Within DFT (LDA), Ga5Al3NSb7 (Pmm2) is found to have a density of electronic states g(E) within roughly 0.4 eV on either side of the Fermi level of 0.158 states/eV per atom.
monoclinic N₆Nb₂TiZr₃ (No. 12) was studied in r²SCAN+D3(BJ), where its density of electronic states g(E) within roughly 0.4 eV on either side of the Fermi level equals 0.384 states/eV per atom and its mixing energy relative to ZrNbN₂ and ZrTiN₂ in the P4/mmm structure equals -13.03 meV atom⁻¹.
Within r²SCAN+rVV10, rhombohedral Te₈Ti₃V (No. 166) is found to have a density of electronic states g(E) within roughly 0.4 eV on either side of the Fermi level of 0.496 states/eV per atom, a spin polarization near the Fermi level of 32.54 % and a highest spin magnetic moment among all atomic sites of 1.696 μ_B.
orthorhombic AuInSr (No. 62) ((001) plane strained biaxially by +2.25%) was studied in DFT-PBEsol, where its density of electronic states g(E) within roughly 0.4 eV on either side of the Fermi level equals 0.518 states/eV per atom, its strain energy per atom equals 4.239 meV atom⁻¹ and its direction-averaged in-plane stress σip (positive for tension) equals 1.153 GPa.
Within DFT-HSE06, a neutral lead-on-zinc antisite (Pb_Zn) in hexagonal La₅Pb₃Zn (No. 193) (supercell of 36 atoms) is found to have a density of electronic states g(E) within roughly 0.4 eV on either side of the Fermi level of 0.784 states/eV per atom.
A zinc atom occupying an indium lattice site (Zn_In) in tetragonal Cu₄InTi₃ (No. 123) (1 in every 4 substituted) was studied in DFT-PBEsol, where its density of electronic states g(E) within roughly 0.4 eV on either side of the Fermi level equals 0.879 states/eV per atom, its spin polarization near the Fermi level equals 5.99 %, its net μ_spin per cell equals 6.951 μ_B and its highest spin magnetic moment among all atomic sites equals 0.686 μ_B.
tetragonal VW₃ (No. 139) was studied in r²SCAN+rVV10, where its density of electronic states g(E) within roughly 0.4 eV on either side of the Fermi level equals 0.423 states/eV per atom.
Ru4PtNi (Pm) (Pm order) was studied in DFT-PBEsol, where its density of electronic states g(E) within roughly 0.4 eV on either side of the Fermi level equals 1.153 states/eV per atom and its relative energy vs. Amm2 ordering equals -7.191 meV atom⁻¹.
Within r²SCAN+D3(BJ)-ATM, rhombohedral C₅Ti₄Zr₂ (No. 166) is found to have a density of electronic states g(E) within roughly 0.4 eV on either side of the Fermi level of 0.463 states/eV per atom.
Within DFT (LDA), tetragonal In₅PdSc (No. 123) is found to have a density of electronic states g(E) within roughly 0.4 eV on either side of the Fermi level of 0.422 states/eV per atom.
Within DFT (LDA), MnCo3Ni (Cm) (remark: doubtful) is found to have a density of electronic states g(E) within roughly 0.4 eV on either side of the Fermi level of 1.551 states/eV per atom, a spin polarization near the Fermi level of -21.35 % and a highest spin magnetic moment among all atomic sites of 1.207 μ_B.
Within DFT-PBEsol, monoclinic AsSbSe₂Y₄ (No. 10) is found to have a density of electronic states g(E) within roughly 0.4 eV on either side of the Fermi level of 0.339 states/eV per atom.
ThBi (Pm-3m) was studied in DFT-PBEsol, where its density of electronic states g(E) within roughly 0.4 eV on either side of the Fermi level equals 0.982 states/eV per atom and its relative energy vs. R-3m ordering equals -304.5 meV atom⁻¹.
Within rev-vdW-DF2, a neutral aluminum vacancy defect (Vac_Al) in rhombohedral AlBaCaCu (No. 160) (supercell of 28 atoms) is found to have a density of electronic states g(E) within roughly 0.4 eV on either side of the Fermi level of 0.921 states/eV per atom.
Within DFT-r2SCAN, NbV3Ge8 (Immm) is found to have a density of electronic states g(E) within roughly 0.4 eV on either side of the Fermi level of 0.418 states/eV per atom.
orthorhombic Mo₅Nb₆Pt (No. 71) was studied in DFT (LDA), where its density of electronic states g(E) within roughly 0.4 eV on either side of the Fermi level equals 0.620 states/eV per atom.
Within DFT-PBEsol, a palladium atom occupying a copper lattice site (Pd_Cu) in tetragonal CuNiSc (No. 107) (1 in every 9 substituted) is found to have a density of electronic states g(E) within roughly 0.4 eV on either side of the Fermi level of 0.705 states/eV per atom.
trigonal Se₁₀Sn₄Ta (No. 164) was studied in HSE06+D3(BJ) (remark: doubtful: the cell's symmetry or starting geometry may have kept it from a lower structure), where its density of electronic states g(E) within roughly 0.4 eV on either side of the Fermi level equals 0.169 states/eV per atom.
A lead atom occupying an antimony lattice site (Pb_Sb) in hexagonal S₃SbSc₄ (No. 194) (1 in every 6 substituted) was studied in OFR2, where its density of electronic states g(E) within roughly 0.4 eV on either side of the Fermi level equals 0.528 states/eV per atom.
Hg substituting for Zn in Zr3Pt2PdZn3 (P31m) (1 in 9) was studied in DFT-PBEsol, where its density of electronic states g(E) within roughly 0.4 eV on either side of the Fermi level equals 0.617 states/eV per atom.
Within DFT-r2SCAN, a neutral carbon-on-silicon antisite (C_Si) (site 1 of 3) in trigonal C₆Hf₂Si₃W (No. 156) (supercell of 36 atoms) is found to have a density of electronic states g(E) within roughly 0.4 eV on either side of the Fermi level of 0.179 states/eV per atom.
Within DFT-PBEsol, orthorhombic AlMoV₂ (No. 71) is found to have a density of electronic states g(E) within roughly 0.4 eV on either side of the Fermi level of 1.084 states/eV per atom.
orthorhombic Ag₃AuLa (No. 44) was studied in DFT-HSE06, where its density of electronic states g(E) within roughly 0.4 eV on either side of the Fermi level equals 0.375 states/eV per atom and its maximum zone-centre vibrational frequency of the computational cell equals 183.9 1/cm.
Within vdW-DF-cx, orthorhombic B₂BaIrRh (No. 22) is found to have a density of electronic states g(E) within roughly 0.4 eV on either side of the Fermi level of 0.267 states/eV per atom.
A manganese atom occupying a niobium lattice site (Mn_Nb) (site 1 of 3) in tetragonal MoNb₅ (No. 123) (1 in every 20 substituted) was studied in vdW-DF-cx, where its density of electronic states g(E) within roughly 0.4 eV on either side of the Fermi level equals 1.117 states/eV per atom.
Within DFT-PBEsol, Ag₂CeIn Heusler compound is found to have a density of electronic states g(E) within roughly 0.4 eV on either side of the Fermi level of 2.284 states/eV per atom, a spin polarization near the Fermi level of 57.31 % and a highest spin magnetic moment among all atomic sites of 0.671 μ_B. As measured, Ag2CeIn (Fm-3m) has an ordered moment of 0.97 μB (L21 type (Heusler), for Ce, 2.2 K, neutron diffraction).
orthorhombic Nb₂TaV₂ (No. 63) was studied in DFT-PBEsol, where its density of electronic states g(E) within roughly 0.4 eV on either side of the Fermi level equals 1.512 states/eV per atom, its maximum zone-centre vibrational frequency of the computational cell equals 239.0 1/cm and its mixing energy relative to Ta₃V₂ and Nb₃V₂ in the I4/mmm structure equals 4.968 meV atom⁻¹.
Within DFT-HSE06, cubic CInZr₃ (No. 221) is found to have a density of electronic states g(E) within roughly 0.4 eV on either side of the Fermi level of 0.400 states/eV per atom, an isotropic shear modulus μ (Hill approximation) of 88.79 GPa, a VRH Young's modulus of 221.0 GPa, a C11 of 288.7 GPa, a C12 of 71.86 GPa and a C44 of 77.68 GPa.
Within HISS, a neutral silicon vacancy defect (Vac_Si) (site 1 of 5) in triclinic CGe₁₀Si₅ (No. 1) (supercell of 32 atoms) (remark: doubtful: the average over energy may be far from the value at the Fermi level itself, and can even change the other way) is found to have a density of electronic states g(E) within roughly 0.4 eV on either side of the Fermi level of 0.052 states/eV per atom.
Within BEEF-vdW, a titanium atom occupying a calcium lattice site (Ti_Ca) in monoclinic CaMg₈Pd₄ (No. 12) (1 in every 4 substituted) is found to have a density of electronic states g(E) within roughly 0.4 eV on either side of the Fermi level of 0.443 states/eV per atom, a spin polarization near the Fermi level of 5.23 %, a net μ_spin per cell of 2.644 μ_B and a highest spin magnetic moment among all atomic sites of 1.556 μ_B.
Within DFT-r2SCAN, rhombohedral FeK₄O₁₂OsRu₂ (No. 160) (remark: doubtful) is found to have a density of electronic states g(E) within roughly 0.4 eV on either side of the Fermi level of 0.363 states/eV per atom, a spin polarization near the Fermi level of 29.55 % and a mixing energy relative to K₂FeRuO₆ and K₂OsRuO₆ in the R-3m structure of -50.81 meV atom⁻¹.
Within DFT-PBEsol, hexagonal HfMo₆P₄ (No. 187) is found to have a density of electronic states g(E) within roughly 0.4 eV on either side of the Fermi level of 0.664 states/eV per atom, an isotropic shear modulus μ (Hill approximation) of 74.50 GPa, a VRH Young's modulus of 203.2 GPa, a C11 of 348.2 GPa, a C12 of 265.2 GPa and a C13 of 170.9 GPa.